We ran r²SCAN on Ga4NiRh3 (Fmmm) and found that its cell volume V is 423.4 Å³ and its number of atoms in the cell is 32.

When Br3Cl3Ti2 (Pm) is calculated with optB88-vdW, the volume of the unit cell is 206.8 Å³, the number of atoms in the cell is 8 and the volume per atom is 25.85 Å³.

We ran PBE on AuI6InK2 (P4/mmm) and found that its volume of the unit cell (Z = 1) is 421.2 Å³.

When As4Nb3Te4V (C2) is calculated with PBEsol, the cell volume (24 atoms) is 483.5 Å³.

When PdS6Ta2 (C2/m) is calculated with PBE+D3(BJ), the unit cell volume (18 atoms) is 336.1 Å³.

We ran PBEsol on dinickel germanide (Ni2Ge) (P63/mmc) and found that its unit cell volume is 68.68 Å³ and its number of atoms in the cell is 6.

We ran PET-MAD-S 1.6+D3(BJ) (machine-learned potential) on CdNa2SnTe4 (I-4) (remark: doubtful: it relaxed to a cell whose proportions differ from the given one's by over 8%) and found that its volume of the conventional unit cell (16 atoms) is 588.0 Å³.

When Cr2V2W (R-3m) is calculated with r²SCAN, the unit-cell volume (hexagonal axes) is 194.5 Å³ and the number of atoms in the cell is 15.

We ran PBEsol on CaNZn (P42/mmc) and found that its unit-cell volume is 95.65 Å³ and its number of formula units Z is 2.

We ran r²SCAN+rVV10 on AgAs3Ni3 (P63/m) and found that its unit cell volume is 416.1 Å³, its number of formula units Z is 4 and its volume per atom is 14.86 Å³.

We ran vdW-DF3-opt1 on Pb3S4Sn (P4/mmm) and found that its volume of the unit cell (Z = 1) is 203.2 Å³.

When Na2MgMnCl6 (R3) is calculated with r²SCAN+U, the cell volume V (hexagonal axes) is 678.9 Å³, the number of atoms in the cell is 30 and the volume per atom is 22.63 Å³.

When Al2As5B2In (Cm) is calculated with MS0, the volume of the conventional unit cell (20 atoms) is 396.0 Å³ and the volume per atom is 19.80 Å³.

We ran HSE06 on AlAs5Ga3In2P (R3) and found that its unit-cell volume (hexagonal axes) is 869.3 Å³, its number of atoms in the cell is 36 and its volume per atom is 24.15 Å³.

When La8P4S2Se (C2/m) is calculated with r²SCAN, the volume of the conventional unit cell (30 atoms) is 865.1 Å³.

We ran PET-MAD-S 1.6 (machine-learned potential) on Zr2Mo2C3Si (Imm2) and found that its unit cell volume (Z = 2) is 210.7 Å³ and its volume per atom is 13.17 Å³.